Calculated properties

Formula & Symmetry & System & Functional & Remark & Result \\
\hline
rhombohedral NaZn(CO$_{3}$)$_{2}$ & R$\bar{3}$, #148 & - & r2SCAN & - & magnetic moment on the zinc atom 0.06 μ_B; magnetic moment on the oxygen atom 0.10 μ_B \\
monoclinic Cs$_{3}$Yb(SO$_{4}$)$_{3}$ & Cc, #9 & - & r2SCAN & - & computed bandgap 1.0 eV \\
CaHBr(001)/cubic CdS(100) junction & - & - & r2SCAN+rVV10 & - & interfacial work of separation 0.220 J/m2; shortest distance across the interface 3.21 angstrom; interface dipole -0.383 eV \\
orthorhombic lanthanum vanadium rhodium arsenide (La$_{2}$VRh$_{3}$As$_{4}$) & C222, #21 & - & r2SCAN & - & average DOS within approximately ±0.4 eV of the Fermi level 0.463 states/eV per atom; spin polarisation near the Fermi level 8.59 %; largest atomic spin magnetic moment 2.218 μ_B \\
orthorhombic potassium selenide (K$_{2}$Se$_{3}$) & Cmc2$_{1}$, #36 & - & r2SCAN+rVV10 & - & ratio of bulk to shear moduli (K/G) 1.65; longitudinal sound velocity v$_{L}$ 3.21 km/s; sound velocity v$_{T}$ (shear mode) 1.86 km/s; Debye velocity 2.06 km/s; Debye temperature 198 K; theoretical minimum κ$_{L}$ 0.40 W/m·K \\
monoclinic Cs$_{2}$Ga$_{2}$O(BO$_{3}$)$_{2}$ & P2$_{1}$/c, #14 & - & r2SCAN & - & avg. Bader vol. (Cs) 35.1 Å3; avg. Bader vol. (Ga) 8.8 Å3; avg. Bader vol. (B) 1.6 Å3; avg. Bader vol. (O) 17.0 Å3 \\
cubic nickel manganese germanide (Ni$_{4}$MnGe$_{3}$) & Im$\bar{3}$m, #229 & - & PBEsol & not the ground state & compression modulus 171 GPa \\
cubic lanthanum bismuth oxide (La$_{3}$Bi$_{3}$O$_{11}$) & Pn$\bar{3}$, #201 & (110) surface & r2SCAN & perhaps lowered by a distortion & E$_{surf}$ 0.5 J/m2 \\
monoclinic rubidium silver gold antimonide (Rb$_{4}$AgAuSb$_{2}$) & C2/m, #12 & - & r2SCAN+rVV10 & - & 5s orbital population per Sb atom (occupied states) 1.7; occupied Sb 5s band center relative to the valence band maximum -8.23 eV; 5p orbital population per Sb atom (occupied states) 4.5; occupied Sb 5p band center relative to the valence band maximum -1.06 eV \\
ThNi$_{2}$(0001)/LaOF(101) junction & - & - & r2SCAN+rVV10 & this method failed a lab check: work of separation & interfacial work of separation 1.23 J/m2 \\
NbVO4 & C2/c & - & r2SCAN+U shifted to the HSE06 gap & - & computed absorption edge offset above E$_{g}$ 0.14 eV; photon energy hν at the 10 per micron onset of direct absorption 2.67 eV; direct contribution to the absorption coefficient at 589 nm 0.00 per μm; photovoltaic efficiency limit of a 0.5 μm film from direct optical transitions 15.0 % \\
Hf3ZrPt4Ga2Bi2 & C2 & - & r2SCAN & - & computed bandgap 1.0 eV \\
ZrTaC2 & P4/mmm & - & r2SCAN & - & Re ε$_{r}$ at 633 nm wavelength 1.8; imaginary part of the dielectric constant at a wavelength of 633 nm 5.4 \\
trigonal cesium lithium platinum chloride (CsLiPtCl$_{6}$) & P312, #149 & - & r2SCAN+rVV10 & - & mean Bader charge on cesium atoms 0.90 e; mean Bader charge on lithium atoms 0.91 e; mean Bader charge on platinum atoms 1.10 e; mean Bader charge on chlorine atoms -0.48 e \\
orthorhombic Pd-In compound PdIn$_{3}$ & Cmcm, #63 & - & r2SCAN & - & second-order elastic constant C$_{11}$ 81.4 GPa; second-order elastic constant C$_{12}$ 67.2 GPa; second-order elastic constant C$_{13}$ 63.7 GPa; second-order elastic constant C$_{22}$ 122 GPa; second-order elastic constant C$_{23}$ 51.3 GPa; second-order elastic constant C$_{33}$ 106 GPa \\
Sr2AgCu2V3O12 & I41/a & - & r2SCAN+U & - & enthalpy of formation -2.2 eV atom⁻¹ \\
triclinic cesium copper nickel fluoride (Cs$_{2}$Cu$_{3}$NiF$_{10}$) & P$\bar{1}$, #2 & - & r2SCAN+U shifted to the HSE06 gap & - & refractive index at 589 nm in a direction 30° from the b axis 1.51; n(589 nm) at 50° from c 1.55; n(589 nm) at 45° from c 1.58 \\
tetragonal vanadium ruthenium silicide (V$_{5}$RuSi$_{2}$) & P$\bar{4}$m2, #115 & on the lattice of V5RuGe2 & LDA & - & average DOS within approximately ±0.2 eV of the Fermi level 0.545 states/eV per atom \\
hexagonal BN & P$\bar{6}$m2, #187 & at 300 K & r2SCAN+rVV10 & - & median heat-carrier speed in the least thermally conductive direction 2.3 km/s; median lifetime of heat-carrying phonons along the direction of lowest thermal conductivity 13 ps \\
triclinic barium titanium nitride (Ba$_{4}$TiN$_{4}$) & P$\bar{1}$, #2 & Ba vacancy, site 2i at 0.25 0.73 0.46 & r2SCAN with HSE06 band edges & - & unpaired electron count at charge -2 0.00 \\
T′-La$_{2}$PdO$_{4}$ & I4/mmm, #139 & on the lattice of La2CuO4 & r2SCAN & - & computed bandgap 0.0 eV \\
orthorhombic Fr-Au-Tl compound FrAuTl$_{2}$ & Cmcm, #63 & - & r2SCAN & - & electric field gradient V$_{zz}$ at Fr -18.8 ×10²¹ V/m²; Fr-site field-gradient asymmetry parameter 0.61; electric field gradient V$_{zz}$ at Tl 9.92 ×10²¹ V/m²; Tl-site field-gradient asymmetry parameter 0.46 \\
monoclinic Li$_{4}$VTe$_{3}$O$_{12}$ & P2, #3 & - & r2SCAN & - & enthalpy of formation -1.7 eV atom⁻¹ \\
cubic Zr-Ir-Pd-Sn compound ZrIrPdSn & F$\bar{4}$3m, #216 & - & r2SCAN & - & Fermi-level density of states g(E$_{F}$) in the presence of SOC 0.63 per eV per atom \\
9R perovskite BaSiO$_{3}$ & - & -1.5% biaxial strain in the (0001) plane & TM & - & hole conductivity effective mass (directional harmonic mean) 2.009 m_e \\
monoclinic Sc-Zr-Rh compound ScZr$_{6}$Rh$_{2}$ & C2/m, #12 & - & r2SCAN & - & density of states at the Fermi energy 0.93 per eV per atom \\
tetragonal rubidium sodium holmium fluoride (Rb$_{2}$NaHoF$_{6}$) & I4/m, #87 & O substituting for F, site 4e at 0 0 0.26 & r2SCAN with HSE06 band edges & - & unpaired electron count at charge +2 1; unpaired electron count at charge 0 1; unpaired electron count at charge -1 0.00 \\
tetragonal cesium aluminum hydride (Cs$_{5}$AlH$_{8}$) & I$\bar{4}$, #82 & - & r2SCAN+rVV10 & - & formation energy relative to the convex hull 107 meV atom⁻¹; cohesive energy 2.10 eV atom⁻¹; density 2.93 g/cm3 \\
EuAg2SiS4 & I222 & - & r2SCAN & - & 3p orbital population per S atom (occupied states) 4.8; occupied S 3p band center relative to the valence band maximum -4.46 eV \\
In$_{0.4375}$Al$_{0.5625}$P/AlAs interface grown on In$_{0.4375}$Al$_{0.5625}$P(001) & - & - & HSE06 + spin-orbit coupling & - & E$_{v}$(In$_{0.4375}$Al$_{0.5625}$P) - E$_{v}$(AlAs) -0.265 eV; computed band gap E$_{g}$ of AlAs 1.967 eV \\
hexagonal scandium bismuth phosphide (Sc$_{3}$BiP$_{2}$) & P6$_{3}$/mmc, #194 & - & r2SCAN & - & nearest-neighbour Sc–P distance 2.61 angstrom; nearest-neighbour Sc–Bi distance 3.04 angstrom \\
vertical WTe$_{2}$/HfSeS heterostructure of monolayers & - & - & r2SCAN+rVV10 with HSE06 band edges & unreliable, as it has next to no gap; this method failed a lab check: barrier for holes & E$_{v}$(HfSeS) - E$_{v}$(WTe$_{2}$) -1.322 eV \\